First-principles data

crystal  symmetry  system  method  remark  result
KFe(HPO$_3$)$_2$  P6$_3$mc, #186  -  r2SCAN+U and HSE06  -  static permittivity 7.9
Y$_2$ScGa$_2$  C2/m, #12  -  r²SCAN  -  net moment 0.21 μB per atom
Sr$_2$Al$_2$Ge$_3$  C2/m, #12  -  r²SCAN  -  mean interband ε2 from 800 to 2500 nm 7.6
Mg$_2$Hg$_4$Se$_5$S  Cm, #8  -0.75% biaxial strain in the (100) plane  GGA-PBEsol  -  calculated band gap 0.26 eV
ZnMnCl6  P-31m  -  r2SCAN+U+rVV10 shifted to the HSE06 gap  -  refractive index at 589 nm (across c) 2.36; refractive index at 589 nm (along c) 2.43
SnB$_{12}$H$_{12}$  C2/c, #15  -  r²SCAN  -  volume 9.8 Å³ per atom
LaY4Sb5  Immm  -  HSE  -  calculated band gap 0.00 eV
CaPd4Si3  P4/mmm  -  r²SCAN  -  shear modulus 42.2 GPa; Young's modulus 115 GPa; Poisson ratio 0.36; density 6.92 g/cm³; hydrostatic bulk modulus 133 GPa; universal anisotropy index 1.0
Cu$_2$AlGeS$_4$  I$\bar{4}$2m, #121  -  r²SCAN  -  absorption of a small sphere in water (400 to 700 nm) 7.8 μm²/μm³; absorption of a small sphere in water (700 to 1350 nm) 5.4 μm²/μm³
Bi2TeS2  R3m  Te on Bi's site, site 3a at 0 0 0, in the growth that favours it most  r2SCAN+rVV10 with HSE06 band edges  -  formation energy with Fermi level in mid gap 0.28 eV
In$_4$S$_3$  Pnnm, #58  mobile holes (h⁺)  HSE06 with spin–orbit coupling  -  highest power factor over relaxation time (with a coefficient of at least 100 microvolt per K, 300 K) 5.2 ×10¹⁰ W/(m K² s)
RbCaICl2  P4/mmm  -  r²SCAN  -  r2SCAN gap without the coupling 5.17 eV
Ra$_2$HgSb$_2$  Ibam, #72  Mössbauer hyperfine parameters of 121Sb  r2SCAN+rVV10  -  isomer shift against InSb (Sb) 0.48 mm/s; quadrupole coupling (Sb) 9.69 mm/s; field gradient Vzz (Sb) -22.1 ×10²¹ V/m²; field gradient's asymmetry (Sb) 0.18
V$_2$PdSi$_2$  Immm, #71  -  HSE  -  lowest optical phonon at the zone centre (negative if imaginary) 127.0 cm⁻¹
Sr2Eu2P2O  I4/mmm  -  r2SCAN+rVV10  -  states at the Fermi level per eV per atom of its element (Sr 4d) 0.053; states at the Fermi level per eV per atom of its element (Eu 5d) 0.036; states at the Fermi level per eV per atom of its element (Eu 4f) 0.17; states at the Fermi level per eV per atom of its element (P 3p) 0.009; states at the Fermi level per eV per atom of its element (O 2p) 0.020
NaSrYBr$_6$  P$\bar{3}$1c, #163  -  r2SCAN+rVV10  -  mean electron mass 2.30 electron masses
Sr$_3$CaIr$_8$  R3m, #160  -  r²SCAN  -  field gradient Vzz (Ca) -0.01 ×10²¹ V/m²
ordered HgS$_{0.25}$Se$_{0.25}$Te$_{0.5}$  I$\bar{4}$2m  -  Stillinger-Weber (force field)  -  elastic constant C44 20.96 GPa; Poisson's ratio (Hill average) 0.348; longitudinal speed of sound in a polycrystal 2.965 km/s; transverse speed of sound in a polycrystal 1.432 km/s; elastic Debye temperature 154.2 K
BeSiO$_3$  Ibam, #72  -  HSE  -  calculated least direct gap 7.73 eV; calculated band gap with spin-orbit coupling 7.55 eV
Mg$_2$AlSi$_2$  P$\bar{1}$, #2  -  r²SCAN  -  interband ε2 (3 eV) 28; interband ε2 (5 eV) 5.7
Cs$_3$ZnH$_5$  I4/mcm, #140  interstitial copper atom, in the growth that favours it most  r2SCAN with HSE06 band edges  -  formation energy with Fermi level at valence band top (charge +1) -0.46 eV; formation energy with Fermi level at valence band top (charge 0) 2.40 eV; formation energy with Fermi level at valence band top (charge -1) 5.60 eV
SrCa$_4$S$_5$  C2/m, #12  -  WC  -  calculated band gap 2.29 eV
C5H6O3  P21/c  -  HSE  -  calculated band gap 5.53 eV
HfZrRu$_2$Sb$_2$  P$\bar{4}$m2, #115  +1.2% uniaxial strain along [110]  HSE  -  calculated band gap 0.00 eV
Hf2ZrNi4Bi4  I-42m  electrons  r2SCAN with spin–orbit coupling  The undoped crystal's own electrons and holes change the coefficient by 10 μV/K or more up to 10¹⁸ per cm³ at 600 K and up to 10¹⁹ at 900 K, and the second set's often at heavier doping and lower temperature too. Those values hang on the gap, and on giving electrons and holes the same relaxation time. HSE06 gives these bands a gap of 0.63 eV  highest power factor over relaxation time (with a coefficient of at least 100 microvolt per K, 300 K) 12 ×10¹⁰ W/(m K² s)
L12 MgAl$_3$  -  -  r²SCAN  -  field gradient Vzz (Mg) 0.00 ×10²¹ V/m²; field gradient Vzz (Al) 0.22 ×10²¹ V/m²; field gradient's asymmetry (Al) 0.00; quadrupole coupling size (Al) 0.789 MHz; highest NQR line (Al) 0.237 MHz
Ba$_3$ZnSb$_2$O$_9$  P$\bar{3}$m1, #164  -  r2SCAN shifted to the HSE06 gap  -  refractive index at 589 nm (across c) 2.16; refractive index at 589 nm (along c) 2.17
MgTi$_2$Mo  P4/mmm, #123  -  r²SCAN  -  mean Bader charge (Ti) 0.56 e; mean Bader charge (Mo) -2.16 e
CrGeVO6  P42nm  -  HSE  -  calculated least direct gap 2.05 eV
Nb$_2$Mn$_4$Si$_5$  Ibam, #72  -  r²SCAN  -  shear modulus 103 GPa; Young's modulus 253 GPa
Rb$_3$Tl$_2$Br$_9$  P$\bar{3}$m1, #164  -  r2SCAN+rVV10  -  shear modulus 6.8 GPa; Young's modulus 18.2 GPa; Poisson ratio 0.35; density 4.82 g/cm³; hydrostatic bulk modulus 19.6 GPa; universal anisotropy index 1.8
Cs2S2O3·H2O  C2/m  -  r²SCAN  -  energy above hull 28 meV/atom; cohesive energy 3.82 eV/atom; density 3.57 g/cm³